{"compound": "BaMnPtO6", "space_group": "P312", "method": "r2SCAN", "ab-plane effective electron mass [m0]": 1.3}
{"compound": "Ag8SiSe6", "space_group": "Pmn21, orthorhombic", "method": "r2SCAN", "electron effective mass along b [m0]": 0.11, "c-axis electron effective mass [m0]": 0.11, "effective electron mass in the a direction [m0]": 0.12}
{"compound": "SrIn2UCl8 (strontium indium uranium chloride)", "space_group": "Pmmm, orthorhombic", "method": "r2SCAN+rVV10", "effective electron mass in the a direction [m0]": 4.1, "electron effective mass along b [m0]": 16}
{"compound": "SrLaAgTe3 (strontium lanthanum silver telluride)", "space_group": "Cmcm, orthorhombic", "method": "r2SCAN+rVV10", "effective electron mass in the a direction [m0]": 0.43, "c-axis electron effective mass [m0]": 1.2, "electron effective mass along b [m0]": 1.3}
{"compound": "Sr5Ga6O14 (strontium gallium oxide)", "space_group": "P21/c, monoclinic", "method": "r2SCAN", "electron effective mass along b [m0]": 0.37, "electron effective mass at 2° from the normal to the bc plane [m0]": 0.37, "electron effective mass at 2° from the c axis [m0]": 0.40}
{"compound": "ErSF", "space_group": "P4/nmm", "method": "r2SCAN", "ab-plane effective electron mass [m0]": 0.30, "c-axis electron effective mass [m0]": 0.92}
{"compound": "K2PdN4O12", "space_group": "P21/c, monoclinic", "method": "r2SCAN", "effective electron mass in the a direction [m0]": 35}
{"compound": "BiTe2 (bismuth telluride)", "space_group": "C2/m, monoclinic", "method": "r2SCAN+rVV10", "electron effective mass at 22° from [101] [m0]": 0.60, "conduction-band effective mass normal to that direction [m0]": 0.13}
{"compound": "KTl2In3Cl6 (potassium thallium indium chloride)", "space_group": "C2/m, monoclinic", "method": "r2SCAN+rVV10", "electron effective mass along b [m0]": 0.38, "electron effective mass at 4° from the c axis [m0]": 0.42, "electron effective mass at 4° from the normal to the bc plane [m0]": 0.46}
{"compound": "Pr2GeBrCl", "space_group": "P3m1, trigonal", "method": "r2SCAN+rVV10", "ab-plane effective electron mass [m0]": 0.22, "c-axis electron effective mass [m0]": 0.85}
{"compound": "SrVO3Cl", "space_group": "Pnma", "method": "r2SCAN", "electron effective mass along b [m0]": 1.7, "effective electron mass in the a direction [m0]": 6.7, "c-axis electron effective mass [m0]": 10}
{"compound": "TaNbP3O12", "space_group": "R3c, rhombohedral", "method": "r2SCAN", "ab-plane effective electron mass [m0]": 4.2, "c-axis electron effective mass [m0]": 3.7}
{"compound": "Ag2SiSe3", "space_group": "P21/c, monoclinic", "method": "r2SCAN", "electron effective mass at 25° from [101] [m0]": 0.17, "conduction-band effective mass normal to that direction [m0]": 0.20}
{"compound": "Rb3DyTm2Te6 (rubidium dysprosium thulium telluride)", "space_group": "C2/m, monoclinic", "method": "r2SCAN+rVV10", "effective electron mass in the a direction [m0]": 0.41, "electron effective mass along b [m0]": 0.41, "conduction-band effective mass normal to the (001) plane [m0]": 0.71}
{"compound": "La2ScCrS6 (lanthanum scandium chromium sulfide)", "space_group": "P21/c, monoclinic", "method": "r2SCAN", "electron effective mass along b [m0]": 0.73, "effective electron mass in the a direction [m0]": 0.82, "conduction-band effective mass normal to the (001) plane [m0]": 2.3}
{"compound": "Zn2V3O8 (zinc vanadium oxide)", "space_group": "R-3m, rhombohedral", "method": "r2SCAN+U", "ab-plane effective electron mass [m0]": 5.7}
{"compound": "BaIn2Se4", "space_group": "I422", "method": "r2SCAN+rVV10", "ab-plane effective electron mass [m0]": 0.59, "c-axis electron effective mass [m0]": 0.20}
{"compound": "KCoMnCl5", "space_group": "C2/c", "method": "r2SCAN+U+rVV10", "electron effective mass along b [m0]": 22, "effective mass of electrons at an angle of 15° to the crystallographic a axis [m0]": 36}
{"compound": "Rb3BiP2O8", "space_group": "P-3m1, trigonal", "method": "r2SCAN", "ab-plane effective electron mass [m0]": 0.47, "c-axis electron effective mass [m0]": 1.5}
{"compound": "KPbP (potassium lead phosphide)", "space_group": "P63mc, hexagonal", "method": "r2SCAN+rVV10", "ab-plane effective electron mass [m0]": 0.15, "c-axis electron effective mass [m0]": 0.32}
{"compound": "KSnO2 (potassium tin oxide)", "space_group": "P-1, triclinic", "method": "r2SCAN", "electron effective mass at 21° from the normal to the bc plane [m0]": 0.46, "m_e* at 17° from b [m0]": 0.70, "effective electron mass at 16° to the ab-plane normal [m0]": 1.5}
{"compound": "caesium dihydrogen phosphate", "space_group": "P21/c, monoclinic", "method": "r2SCAN", "electron effective mass at 22° from the normal to the bc plane [m0]": 0.46, "electron effective mass along b [m0]": 0.49, "electron effective mass at 6° from [10−1] [m0]": 0.50}
{"compound": "C10H8Br2CdCl2N2", "space_group": "P21/c, monoclinic", "method": "r2SCAN+rVV10", "effective electron mass at 13° to the ab-plane normal [m0]": 3.3, "effective mass of electrons at an angle of 13° to the crystallographic a axis [m0]": 3.9, "electron effective mass along b [m0]": 38}
{"compound": "ZnCaSi3O8", "space_group": "P-1, triclinic", "method": "r2SCAN", "electron effective mass at 9° from the c axis [m0]": 0.47, "electron effective mass at 14° from the normal to the bc plane [m0]": 0.51, "electron effective mass at 26° from [11−1] [m0]": 0.52}